Calculated properties

r2SCAN+rVV10 gives As17H17S23 (space group No. 1) an E_form of -0.14 eV atom⁻¹.